Ti2SSeTe2 (P3m1, trigonal) | r2SCAN+rVV10 | lowest zone-centre optic mode frequency (negative when imaginary): 23.30 cm-1